Calculated properties

| compound | space group | method | electronic density of states N(EF) with SO coupling [per eV per atom] |
|---|---|---|---|
| Sr2YIrO6 | Fm-3m | DFT-r2SCAN | 0.22 |